r2SCAN+rVV10 run on rhombohedral Ba2Pd2Ga [R-3m] finished: ε″ (interband, 0.5 eV) = 45, ε″ (interband, 0.75 eV) = 30, ε″ (interband, 1 eV) = 17, ε″ (interband, 1.25 eV) = 14, ε″ (interband, 1.5 eV) = 11, ε″ (interband, 2 eV) = 6.6
r2SCAN meta-GGA run on tetragonal HfTi2Ru3 [P4/mmm] finished: ε″ (interband, 3 eV) = 29, ε″ (interband, 5 eV) = 15
r2SCAN meta-GGA run on LaIrPt [P-6m2] finished: ε″ (interband, 0.5 eV) = 13, ε″ (interband, 0.75 eV) = 14, ε″ (interband, 1 eV) = 16, ε″ (interband, 1.25 eV) = 25, ε″ (interband, 1.5 eV) = 39, ε″ (interband, 2 eV) = 34
r2SCAN meta-GGA run on Mg5Rh2Pt [Pbam] finished: ε″ (interband, 3 eV) = 11, ε″ (interband, 5 eV) = 4.2
r2SCAN meta-GGA run on monoclinic Au3Zn2Sn2 [C2/m] finished: ε″ (interband, 3 eV) = 10, ε″ (interband, 5 eV) = 3.6
r2SCAN meta-GGA run on tetragonal TmCuAs2 [P4/nmm] finished: ε″ (interband, 0.5 eV) = 24, ε″ (interband, 0.75 eV) = 21, ε″ (interband, 1 eV) = 12, ε″ (interband, 1.25 eV) = 11, ε″ (interband, 1.5 eV) = 11, ε″ (interband, 2 eV) = 13
r2SCAN meta-GGA run on monoclinic Y2RuSnSi [C2/m] finished: ε″ (interband, 3 eV) = 13, ε″ (interband, 5 eV) = 9.7
r2SCAN meta-GGA run on Rh4Zn2GaGe [P4/mmm] finished: ε″ (interband, 3 eV) = 13, ε″ (interband, 5 eV) = 4.5
r2SCAN meta-GGA run on tetragonal Ba2Pd3AuGe4 [P-4m2] finished: ε″ (interband, 0.5 eV) = 65, ε″ (interband, 0.75 eV) = 48, ε″ (interband, 1 eV) = 32, ε″ (interband, 1.25 eV) = 21, ε″ (interband, 1.5 eV) = 22, ε″ (interband, 2 eV) = 11
r2SCAN+rVV10 run on La4BBr5 [C2/m] finished: ε″ (interband, 3 eV) = 2.7, ε″ (interband, 5 eV) = 4.4
r2SCAN meta-GGA run on tetragonal VRh2Pd [P4/mmm] finished: ε″ (interband, 0.5 eV) = 79, ε″ (interband, 0.75 eV) = 65, ε″ (interband, 1 eV) = 72, ε″ (interband, 1.25 eV) = 70, ε″ (interband, 1.5 eV) = 64, ε″ (interband, 2 eV) = 42
r2SCAN meta-GGA run on hexagonal Ca5Au3 [P63/mcm] finished: ε″ (interband, 3 eV) = 1.2, ε″ (interband, 5 eV) = 4.6
r2SCAN meta-GGA run on orthorhombic MgPdPtCu [Pmmm] finished: ε″ (interband, 0.5 eV) = 22, ε″ (interband, 0.75 eV) = 17, ε″ (interband, 1 eV) = 18, ε″ (interband, 1.25 eV) = 18, ε″ (interband, 1.5 eV) = 17, ε″ (interband, 2 eV) = 21
r2SCAN meta-GGA run on monoclinic Ba2Pt6SnSi [C2/m] finished: ε″ (interband, 0.5 eV) = 46, ε″ (interband, 0.75 eV) = 39, ε″ (interband, 1 eV) = 26, ε″ (interband, 1.25 eV) = 20, ε″ (interband, 1.5 eV) = 21, ε″ (interband, 2 eV) = 21
r2SCAN meta-GGA run on orthorhombic MgAg4Zn8 [Pmm2] finished: ε″ (interband, 3 eV) = 12, ε″ (interband, 5 eV) = 2.6
r2SCAN meta-GGA run on tetragonal PdCu2Zn4 [I4/mmm] finished: ε″ (interband, 3 eV) = 6.4, ε″ (interband, 5 eV) = 5.8
r2SCAN+rVV10 run on monoclinic Pb2Sn3Se6 [C2/m] finished: ε″ (interband, 3 eV) = 20, ε″ (interband, 5 eV) = 7.0
r2SCAN meta-GGA run on orthorhombic TmRhB4 [Pbam] finished: ε″ (interband, 3 eV) = 14, ε″ (interband, 5 eV) = 9.1
r2SCAN meta-GGA run on trigonal Ni2RhSb6 [P-31m] finished: ε″ (interband, 0.5 eV) = 27, ε″ (interband, 0.75 eV) = 28, ε″ (interband, 1 eV) = 23, ε″ (interband, 1.25 eV) = 27, ε″ (interband, 1.5 eV) = 36, ε″ (interband, 2 eV) = 47
r2SCAN meta-GGA run on Sr2Ni2Ir [C2/c] finished: ε″ (interband, 0.5 eV) = 38, ε″ (interband, 0.75 eV) = 30, ε″ (interband, 1 eV) = 29, ε″ (interband, 1.25 eV) = 21, ε″ (interband, 1.5 eV) = 20, ε″ (interband, 2 eV) = 14
r2SCAN meta-GGA run on tetragonal SrCuAuSi2 [I-4m2] finished: ε″ (interband, 3 eV) = 13, ε″ (interband, 5 eV) = 5.9
r2SCAN meta-GGA run on V4GaSiC2 [P-6m2] finished: ε″ (interband, 3 eV) = 13, ε″ (interband, 5 eV) = 14
r2SCAN meta-GGA run on rhombohedral Na6PtGe2 [R-3m] finished: ε″ (interband, 3 eV) = 8.8, ε″ (interband, 5 eV) = 4.2
r2SCAN meta-GGA run on rhombohedral Ca3Rh2Zn [R-3c] finished: ε″ (interband, 3 eV) = 7.9, ε″ (interband, 5 eV) = 3.6
r2SCAN meta-GGA run on Cu6InGe [P-6m2] finished: ε″ (interband, 0.5 eV) = 91, ε″ (interband, 0.75 eV) = 47, ε″ (interband, 1 eV) = 19, ε″ (interband, 1.25 eV) = 9.5, ε″ (interband, 1.5 eV) = 7.2, ε″ (interband, 2 eV) = 15
r2SCAN meta-GGA run on rhombohedral Au4InGa2 [R-3m] finished: ε″ (interband, 3 eV) = 4.4, ε″ (interband, 5 eV) = 3.8
r2SCAN meta-GGA run on Sc3AuZn2 [P4/mmm] finished: ε″ (interband, 3 eV) = 10, ε″ (interband, 5 eV) = 7.7
r2SCAN meta-GGA run on monoclinic La3Ni3Ge [C2/m] finished: ε″ (interband, 3 eV) = 13, ε″ (interband, 5 eV) = 6.6
r2SCAN meta-GGA run on Cu5Au7Sn [Imm2] finished: ε″ (interband, 3 eV) = 9.3, ε″ (interband, 5 eV) = 5.2
r2SCAN meta-GGA run on orthorhombic La6ScZn5 [Cmmm] finished: ε″ (interband, 3 eV) = 8.8, ε″ (interband, 5 eV) = 5.2
r2SCAN meta-GGA run on Ca2Pd3AgGe4 [P-4m2] finished: ε″ (interband, 3 eV) = 3.8, ε″ (interband, 5 eV) = 6.7
r2SCAN meta-GGA run on Y2NiAs [Amm2] finished: ε″ (interband, 3 eV) = 8.8, ε″ (interband, 5 eV) = 9.0